Simulation summary

Q: What does r²SCAN+rVV10 give for MgSnAsP (space group I212121)?
A: The hole eff. mass (c direction) is 0.55 mₑ, the hole effective mass along [100] is 0.58 mₑ and the effective mass of holes in the b direction is 0.63 mₑ.

Task: estimate the PBEsol result for barium aluminum niobate (Ba2AlNbO6) (space group Fm-3m, cubic) (uniaxial strain ε = -1.2% along [111]).
Answer: frequency of the lowest Γ-point optical mode (negative values denote imaginary frequencies) 133.8 cm-1, mean clamped-ion dielectric constant 4.951, polarization-averaged long-wavelength refractive index 2.225 and linear birefringence (e-ray index minus o-ray index) -0.005

Task: estimate the r2SCAN result for Sc2GeAs (space group Cmcm, orthorhombic).
Answer: elastic stiffness constant C44 36.5 GPa, elastic stiffness constant C55 94.4 GPa and elastic stiffness constant C66 52.2 GPa

Q: What does r²SCAN+rVV10 give for the Nb(110)/RbHgF3(110) interface (remark: this method failed a lab check: work of separation)?
A: The work of separation W_sep is 3.50 J/m².

Q: What does r2SCAN give for TaRuPtCu (space group F-43m)?
A: The Bader volume averaged over Ta sites is 12.2 Å³, the Bader volume averaged over Ru sites is 16.3 Å³, the Bader volume averaged over Pt sites is 18.9 Å³ and the Bader volume averaged over Cu sites is 10.8 Å³.

Task: estimate the r2SCAN result for the scandium tantalum oxide Sc3TaO7 (space group C2221, orthorhombic).
Answer: frequency of the lowest Γ-point optical mode (negative values denote imaginary frequencies) -59.36 cm-1

Task: estimate the r2SCAN result for the iridium copper boride Ir4CuB3 (space group Pmmm, orthorhombic).
Answer: maximum ρλ over the transport axes 47.8 ×10⁻¹⁶ Ω m²

Q: What does r2SCAN give for the Hf-Zr-Rh compound Hf4ZrRh5 (space group P4/mmm, tetragonal)?
A: The 400–700 nm absorption cross section per volume of a sphere in water in the small-particle limit is 20 μm²/μm³ and the 700–1350 nm absorption cross section per volume of a sphere in water in the small-particle limit is 6.5 μm²/μm³.

Task: estimate the r2SCAN result for the scandium cobalt iridium boride ScCoIr2B2 (space group Cmmm, orthorhombic).
Answer: plasma energy ħω_p 3.68 eV, r.m.s. Fermi speed 5.19 ×10⁵ m/s, product of electrical resistivity ρ and carrier mean free path λ 19.6 ×10⁻¹⁶ Ω m², smallest principal plasma frequency 2.76 eV, largest intraband plasma frequency 4.38 eV and resistivity × MFP along the best axis 14.8 ×10⁻¹⁶ Ω m²

Q: What does SevenNet-l3i5 (machine-learned potential) give for LiLaCoAl2 (space group P4/mmm)?
A: The formation enthalpy is -0.25 eV atom⁻¹.

Task: estimate the r2SCAN result for a (110) slab of Y-Rh-In compound Y5Rh2In4 (space group Pbam, orthorhombic) (terminated by 2 In, with Rh beneath and, on the other side, In-terminated, with Y beneath).
Answer: average surface energy 1.22 J/m² and isotropic part of the mean tensile surface stress 0.7 N/m

Q: What does r2SCAN give for barium superoxide (Ba(O2)2) (space group P21/c, monoclinic)?
A: The Pugh's ratio B/G is 2.03, the longitudinal elastic wave velocity (vl) is 3.56 km/s, the transverse elastic wave velocity vt is 1.94 km/s, the average speed of sound is 2.16 km/s, the θD is 251 K and the minimal lattice thermal conductivity (k_min) is 0.63 W/mK.